D022 titanium trialuminide [I4/mmm], manganese dissolved at low concentration by r2SCAN meta-GGA (remark: it replaces Ti) => ΔH_soln (at solute saturation) 0.38 eV, volume change -3.7 Å³ per solute atom, solute magnetic moment 3.1 Bohr magnetons
Mn5Si3-type Zr5Si3 [P63/mcm], dilute P solute by r2SCAN meta-GGA (remark: it replaces Si) => ΔH_soln (at solute saturation) 0.08 eV, volume change -3.1 Å³ per solute atom
titanium niobium nitride (TiNbN2) [P4/mmm], barium dissolved at low concentration by r2SCAN meta-GGA (remark: it replaces Ti) => ΔH_soln (at solute saturation) 4.97 eV, volume change 17.2 Å³ per solute atom
delta-dinickel silicide, copper dissolved at low concentration by r2SCAN meta-GGA (remark: it replaces Si) => ΔH_soln (at solute saturation) 0.13 eV, volume change 0.3 Å³ per solute atom
Zr-Ni-Zn compound ZrNi2Zn20 [Fd-3m], silicon dissolved at low concentration by r2SCAN meta-GGA (remark: it replaces Zn) => ΔH_soln (at solute saturation) 0.38 eV, volume change -0.6 Å³ per solute atom
Mn7Pd9 [I4/mmm], dilute Sn solute by r2SCAN meta-GGA (remark: it replaces Mn) => ΔH_soln (at solute saturation) -0.08 eV, volume change 5.2 Å³ per solute atom
C49 hafnium digermanide, silver dissolved at low concentration by r2SCAN meta-GGA (remark: it replaces Ge) => ΔH_soln (at solute saturation) 0.24 eV, volume change -0.5 Å³ per solute atom
Er-Cu-Al compound ErCu4Al8 [I4/mmm], niobium dissolved at low concentration by r2SCAN meta-GGA (remark: it replaces Al) => ΔH_soln (at solute saturation) 1.94 eV, volume change 4.9 Å³ per solute atom
α-molybdenum disilicide [I4/mmm], niobium dissolved at low concentration by r2SCAN meta-GGA (remark: it replaces Mo) => ΔH_soln (at solute saturation) 0.41 eV, volume change 3.4 Å³ per solute atom
CrB-type YGe [Cmcm], antimony dissolved at low concentration by r2SCAN meta-GGA (remark: it replaces Ge) => ΔH_soln (at solute saturation) 0.96 eV, volume change 9.2 Å³ per solute atom
CsCl-type RuSi [Pm-3m], dilute P solute by r2SCAN meta-GGA (remark: it replaces Si) => ΔH_soln (at solute saturation) 1.12 eV, volume change 0.8 Å³ per solute atom
tetragonal WSi2 [I4/mmm], dilute Se solute by r2SCAN meta-GGA (remark: it replaces Si) => ΔH_soln (at solute saturation) 3.15 eV, volume change 4.7 Å³ per solute atom